First-principles data

We ran r2SCAN+rVV10 on rhombohedral RbTmS<sub>2</sub>(0001) on chalcopyrite CaGeN<sub>2</sub>(110) and found that its work of separation W<sub>sep</sub> is 0.429 J m-2, its minimum distance across the interface d<sub>min</sub> is 2.58 Å and its interface dipole is -4.34 eV. When Al<sub>4</sub>GaNAs<sub>4</sub> (I-4) is calculated with LAK, the computed E<sub>g</sub>^dir is 2.080 eV.